Simulation summary

## Na3Co4O8 (R-3m)
r2SCAN results
net magnetic moment μ: 0.00 μB/atom

## lithium orthogermanate (Pc)
r2SCAN results
net magnetic moment μ: 0.00 μB/atom

## Ge₂O₃Te (Ima2)
r2SCAN results
net magnetic moment μ: 0.00 μB/atom

## manganese hexafluorozirconate (P6₃/mmc)
r2SCAN results
net magnetic moment μ: 0.00 μB/atom

## MgTi2NbN5 (Cm)
r2SCAN results
net magnetic moment μ: 0.00 μB/atom

## Li3NbO4 (P3121)
r2SCAN results
net magnetic moment μ: 0.00 μB/atom

## NaHgSb (P6₃mc)
r2SCAN+rVV10 results
net magnetic moment μ: 0.00 μB/atom

## LiH2PO2 (C2/m)
r2SCAN+rVV10 results
net magnetic moment μ: 0.00 μB/atom